First-principles data

We ran r2SCAN on Ca5Cu2Zn (I4/mcm) and found that its states at the Fermi level per eV per atom of its element (Ca 3d) is 0.56, its states at the Fermi level per eV per atom of its element (Cu 3d) is 0.045 and its states at the Fermi level per eV per atom of its element (Zn 3d) is 0.005. When BaPdSnSi2 (I4mm) is calculated with r2SCAN, the states at the Fermi level per eV per atom of its element (Ba 5d) is 0.21, the states at the Fermi level per eV per atom of its element (Pd 4d) is 0.20, the states at the Fermi level per eV per atom of its element (Sn 5s) is 0.031, the states at the Fermi level per eV per atom of its element (Sn 5p) is 0.29 and the states at the Fermi level per eV per atom of its element (Si 3p) is 0.37.